Computed values

Nd2Co2In [P4/mbm, #127] / r²SCAN / volume 22.3 A^3/atom
Ca2Nb2O7 [C2/m], at 300 K / r²SCAN / grain-interior phonon thermal conductivity parallel to a at 100 nm grain size 4.3 W/m-K / phonon thermal conductivity in the b direction inside one 100 nm grain 2.9 W/m-K / lattice thermal conductivity along the c axis within a single 100 nm grain 3.4 W/m-K
Y4Rh3Bi8 [P-4m2] / r²SCAN+rVV10 / Js 0.025 T / DOS spin polarization at EF -5 %
Sr(NH2)2 (strontium amide) [P21/c, #14] / r²SCAN / elastic constant C44 24.9 GPa / elastic constant C55 14.8 GPa / elastic constant C66 15.2 GPa / elastic constant C15 -4.2 GPa / elastic constant C25 13.7 GPa / elastic constant C35 4.3 GPa